Crystal, Symmetry, Functional, Compression modulus [GPa]
Li2TiGeO5, P4/nmm, DFT-r2SCAN, 103